Calculated properties

Bi2Ti3O9 (P21/m)
functional: r2SCANh
calculated smallest direct gap: 3.02 eV
calculated band gap with SOC: 2.96 eV
crystallographic density D_x: 6.93 g cm⁻³

FeNbTe3 (P21/m, No. 11)
functional: DFT-r2SCAN
modulus of elasticity in shear: 15 GPa
modulus of elasticity: 36 GPa

Ti3Fe2Pd (P4/mmm, No. 123)
functional: EAM (force field)
bulk modulus B_0: 137 GPa

Y2IrZn (Fm-3m, No. 225), 193Ir Mössbauer spectroscopy
functional: DFT-r2SCAN
Ir Mössbauer isomer shift with respect to iridium metal: 1.69 mm/s
Mössbauer quadrupole splitting of iridium: 0.00 mm/s

Ag3Zn4Al4 (P-1, No. 2)
functional: DFT-r2SCAN
CIELAB lightness L*: 91
colour parameter a*: 1
CIE 1976 b* coordinate: 5
C*: 5

C (Fd-3m), Hf migration by the interstitial mechanism, diamond-cubic, charge +1, unpaired electrons: 1
functional: DFT-r2SCAN
remark: In r2SCAN a form with the displaced host atom further from the guest, or the host further rearranged, lies up to 1.2 eV below the lowest compact form
three-dimensional migration energy: 2.49 eV

Cr4GaC2P (P-6m2, No. 187)
functional: DFT-r2SCAN
magnetic moment per atom: 0.02 Bohr magnetons per atom

Ba3Se4I2 (C2/c, No. 15)
functional: r2SCAN+rVV10
bandgap pressure coefficient α_P: -30.2 meV/GPa
calculated dE_g/d ln V: 0.92 eV
calculated direct-gap volume deformation potential a_V: 0.69 eV
bulk modulus of elasticity: 30.3 GPa

ZnPtF6 (R-3, No. 148)
functional: DFT-r2SCAN
max. principal κ_L (300 K, BTE, r2SCAN): 8.59 W/m·K

RbZn2MnCl8 (P-1, No. 2)
functional: r2SCAN+U+rVV10
magnetic Curie temperature: 4.6 K
molecular-field ordering temperature: 7.6 K
θ_CW: 7.6 K
width of the magnon spectrum: 2.2 meV
spin-wave stiffness: 4.9 meV Å²
exchange stiffness constant A_ex: 0.03 pJ/m

IrSi3P3 (P21, No. 4), free carriers (electrons)
functional: HSE06+SOC
highest power factor normalised by the relaxation time at 300 K: 11 ×10¹⁰ W/(m K² s)
highest power factor normalised by the relaxation time at 600 K: 28 ×10¹⁰ W/(m K² s)
highest power factor normalised by the relaxation time at 900 K: 38 ×10¹⁰ W/(m K² s)

Ba6Zn6ZrS14 (I4/mcm, No. 140), 300 K
functional: r2SCAN+rVV10
phonon thermal conductivity in the a direction inside one 100 nm grain: 0.67 W/m·K
κ_L along b in a single 100 nm grain: 0.67 W/m·K
lattice thermal conductivity along the c axis within a single 100 nm grain: 1.5 W/m·K